Computed values

compound	space group	theory	result
Zr$_{3}$Rh$_{2}$PtAl$_{3}$	P$\bar{6}$2m	DFT (r2SCAN)	L* 80; color coordinate a* 0.00; colour coordinate b* 4; chroma in the CIE L*a*b* colour space 4
BaIrZn$_{2}$Al	P4/mmm	DFT (r2SCAN)	L* 70; color coordinate a* -2; colour coordinate b* -2; chroma in the CIE L*a*b* colour space 3
La2IrZn2	C2/m	DFT (r2SCAN)	L* 76; color coordinate a* 3; colour coordinate b* -1; chroma in the CIE L*a*b* colour space 3
Co$_{3}$Ga$_{2}$Ge	Cmmm	DFT (r2SCAN)	L* 73; colour coordinate b* -1; chroma in the CIE L*a*b* colour space 1
ZrRhPtGa	I$\bar{4}$m2	DFT (r2SCAN)	L* 80; color coordinate a* -3; colour coordinate b* 4; chroma in the CIE L*a*b* colour space 5
Cs$_{2}$HgBr	Cmcm	r2SCAN+rVV10	L* 37; color coordinate a* 12; colour coordinate b* 11; chroma in the CIE L*a*b* colour space 17
MgZr$_{2}$Rh	P4mm	DFT (r2SCAN)	L* 79; color coordinate a* -3; colour coordinate b* 3; chroma in the CIE L*a*b* colour space 4
Ba$_{2}$EuO$_{4}$	I4/mmm	DFT (r2SCAN)	L* 64; color coordinate a* -20; colour coordinate b* 2; chroma in the CIE L*a*b* colour space 21